Simulation summary

Within r²SCAN+rVV10, a Tl (0001) contact to monolayer WSi2N4 is found to have a unrelaxed work of separation of 0.322 J/m², a spacing of 3.433 Å, a work function of the contact of 3.585 eV and a change of vacuum level on adding the sheet of -0.322 eV.

Within r²SCAN+rVV10, monolayer phosphorene on Pt(100) (remark: the sheet didn't stay whole) is found to have a unrelaxed work of separation of 3.23 J/m², a spacing of 2.03 Å, a work function of the contact of 5.81 eV and a change of vacuum level on adding the sheet of -1.43 eV.

a VN (100) contact to monolayer GaSe was studied in r²SCAN+rVV10, where its unrelaxed work of separation equals 0.374 J/m², its spacing equals 3.275 Å, its work function of the contact equals 3.809 eV and its change of vacuum level on adding the sheet equals 0.134 eV.

Within r²SCAN+rVV10, monolayer ZrSe2 on Tl(10-10) is found to have a unrelaxed work of separation of 0.529 J/m², a spacing of 2.79 Å, a work function of the contact of 3.69 eV and a change of vacuum level on adding the sheet of 1.38 eV.